Within DFT-PBEsol, HfSiGe2O8 (space group P-1) (P-1 order with 67% unlike pairs) is found to have a volume of 9.8 Å³/atom.